DFT results

When Cu$_2$Ru$_3$Mo [P4/mmm] is calculated with GGA-PBEsol, the unit-cell volume is 78.93 Å³ and the number of formula units Z is 1. When YAuF6 [P42/m, no. 84] is calculated with r²SCAN, the unit-cell volume is 328.2 Å³, the number of formula units Z is 2 and the volume per atom is 20.51 Å³. We ran PET-MAD-S 1.6 (machine-learned potential) on PbMg$_2$P$_2$ [P-4m2] and found that its cell volume V is 110.9 Å³ and its number of formula units Z is 1. When ordered Si$_{0.5}$Ge$_{0.25}$Sn$_{0.25}$ [Cm] is calculated with rev-vdW-DF2, the unit cell volume is 593.1 Å³ and the number of atoms in the cell is 24. When copper(II) nitrate [Pmn2$_1$] is calculated with r2SCAN+U, the cell volume (36 atoms) is 470.5 Å³. We ran r²SCAN on Sn$_2$Hf$_5$B$_8$ [P-6m2] and found that its volume of the unit cell is 565.6 Å³ and its number of formula units Z is 3. When GaRh$_2$Fe [P4/mmm] is calculated with r2SCAN+rVV10, the volume of the conventional unit cell is 53.40 Å³, the number of formula units Z is 1 and the volume per atom is 13.35 Å³. We ran r2SCAN+rVV10 on TaNbNi2Al4 [Cm] and found that its volume of the unit cell (16 atoms) is 231.2 Å³ and its volume per atom is 14.45 Å³. When CrVO4-type aluminum phosphate is calculated with PET-MAD-S 1.6 (machine-learned potential), the unit cell volume (24 atoms) is 232.5 Å³ and the volume per atom is 9.686 Å³. We ran GGA-PBEsol on InAgAu$_2$ [Pmmn] and found that its cell volume V is 142.4 Å³ and its number of formula units Z is 2. We ran optB86b-vdW on 2Ha-tantalum diselenide and found that its cell volume is 133.4 Å³ and its number of atoms in the cell is 6. We ran GGA-PBEsol on tungsten and found that its cell volume is 31.45 Å³, its number of atoms in the cell is 2 and its volume per atom is 15.72 Å³. We ran r²SCAN on CuFe$_2$Ge$_2$ [Pnma] and found that its volume of the conventional unit cell (20 atoms) is 273.0 Å³ and its volume per atom is 13.65 Å³. When MnBa$_2$Si$_3$ [Fmmm] is calculated with GGA-PBEsol, the conventional cell volume is 1202 Å³, the number of atoms in the cell is 48 and the volume per atom is 25.05 Å³. When SrNbO2 [R-3m] is calculated with PET-OMat-S (machine-learned potential), the unit-cell volume (hexagonal axes) is 159.2 Å³, the number of formula units Z is 3 and the volume per atom is 13.27 Å³. When AlCu$_2$LaMg [I-4m2] is calculated with r2SCAN+SOC, the cell volume is 197.8 Å³ and the number of formula units Z is 2.